DFT (r2SCAN) predicts that Ba₂BiVO₆ (Cmc2₁) has a heat capacity Cv at 50 K of 63 J/(mol K), a heat capacity Cv at 100 K of 115 J/(mol K), a heat capacity Cv at 200 K of 173 J/(mol K), a heat capacity Cv at 298 K of 202 J/(mol K), a heat capacity Cv at 600 K of 234 J/(mol K) and a heat capacity Cv at 1000 K of 243 J/(mol K).
DFT (r2SCAN) predicts that AgZn₂Ga (Imm2) has an E_hull of 83 meV per atom, an atomization energy per atom of 2.12 eV per atom, a DOS at the Fermi level of 0.29 per eV per atom, a bare Sommerfeld coefficient of 2.72 mJ/(mol K²) and a density ρ of 8.17 g/cm^3.